crystal; space group; functional; result
ZrPdPtAu; I-4m2; r²SCAN; "absolute value of eQV_zz/h at the palladium nucleus 32.1 MHz; highest nuclear quadrupole resonance frequency of palladium 9.64 MHz"
trigonal cesium gadolinium yttrium sulfide (Cs2GdYS4); P-3m1; r2SCAN+rVV10; "absolute value of eQV_zz/h at the gadolinium nucleus 151 MHz; highest nuclear quadrupole resonance frequency of gadolinium 75.4 MHz; V_zz at the Y nucleus 2.61 ×10²¹ V/m²; (V_xx − V_yy)/V_zz at the Y site 0.00"
tetragonal intermetallic Sr2Pd4Ga3Al; P-4m2; r²SCAN; "absolute value of eQV_zz/h at the aluminum nucleus 0.834 MHz; highest nuclear quadrupole resonance frequency of aluminum 0.250 MHz"
monoclinic CaScBO4; P21/m; r²SCAN; "absolute value of eQV_zz/h at the scandium nucleus 21.6 MHz; highest nuclear quadrupole resonance frequency of scandium 4.27 MHz; V_zz at the B nucleus 0.085 ×10²¹ V/m²; (V_xx − V_yy)/V_zz at the B site 0.92; absolute value of eQV_zz/h at the boron nucleus 0.083 MHz; highest nuclear quadrupole resonance frequency of boron 0.047 MHz"
Rb2KCdCl5; Immm; r2SCAN+rVV10; "absolute value of eQV_zz/h at the potassium nucleus 1.20 MHz; highest nuclear quadrupole resonance frequency of potassium 0.671 MHz; V_zz at the Cd nucleus 0.73 ×10²¹ V/m²; (V_xx − V_yy)/V_zz at the Cd site 0.90"
Li2HfSe2S; Immm; r²SCAN; "absolute value of eQV_zz/h at the hafnium nucleus 716 MHz; highest nuclear quadrupole resonance frequency of hafnium 150 MHz; V_zz at the Se nucleus -5.10 ×10²¹ V/m²; (V_xx − V_yy)/V_zz at the Se site 0.27; V_zz at the S nucleus 3.98 ×10²¹ V/m²; (V_xx − V_yy)/V_zz at the S site 0.01"